formula	space group	theory	2p orbital population per O atom (occupied states)	oxygen 2p band centre (filled states only, valence band top at zero) [eV]
PaAlCaO5	C2/c	r2SCAN	4.9	-1.82